Simulation summary

With DFT-LDA, we obtain for WMoRhPt (Pmmm) (remark: without LO-TO splitting) a highest phonon wavenumber at q = 0 (without LO–TO splitting) of 214 1/cm.

Calculations on MoTa3 (Immm) (pressure: 8 GPa) with PET-OMAD-S (machine-learned potential) (remark: without LO-TO splitting) yield a highest phonon wavenumber at q = 0 (without LO–TO splitting) of 238 1/cm.

Calculations on TaRuC (P-62m) with DFT (PBEsol) (remark: without LO-TO splitting) yield a highest phonon wavenumber at q = 0 (without LO–TO splitting) of 509 1/cm.

With DFT (PBEsol), we obtain for Sr4Te3 (R-3m) (remark: without LO-TO splitting) a highest phonon wavenumber at q = 0 (without LO–TO splitting) of 149 1/cm.

With PET-OMat-S (machine-learned potential), we obtain for Sn3SSeTe (P3m1) (remark: without LO-TO splitting) a highest phonon wavenumber at q = 0 (without LO–TO splitting) of 188 1/cm.

Calculations on C2H6Cl5TaTe (Cmc21) (at 1 GPa) with r2SCAN+D3(BJ) (remark: without LO-TO splitting) yield a highest phonon wavenumber at q = 0 (without LO–TO splitting) of 3195 1/cm.

With EAM (force field), we obtain for PdAg5 (Cmmm) ((100) plane strained biaxially by +2.4%) (remark: without LO-TO splitting) a highest phonon wavenumber at q = 0 (without LO–TO splitting) of 175 1/cm.

Calculations on KLaTe2 (R-3m) with r2SCAN+rVV10 (remark: without LO-TO splitting) yield a highest phonon wavenumber at q = 0 (without LO–TO splitting) of 150 1/cm.

Calculations on Fe2C (diiron carbide) (I4/mcm) (lattice fixed to that of Fe2B) with SevenNet-l3i5 (machine-learned potential) (remark: without LO-TO splitting) yield a highest phonon wavenumber at q = 0 (without LO–TO splitting) of 267 1/cm.

Calculations on Ta3Nb3Ir2 (Pmm2) with SevenNet-0 (machine-learned potential) (remark: without LO-TO splitting) yield a highest phonon wavenumber at q = 0 (without LO–TO splitting) of 234 1/cm.

Calculations on Y2O2(SeO4) (I4_1/acd) with r2SCAN meta-GGA (remark: without LO-TO splitting) yield a highest phonon wavenumber at q = 0 (without LO–TO splitting) of 923 1/cm.

With r2SCAN meta-GGA, we obtain for SnSi7 (Pmm2) (pressure: 1 GPa) (remark: without LO-TO splitting) a highest phonon wavenumber at q = 0 (without LO–TO splitting) of 510 1/cm.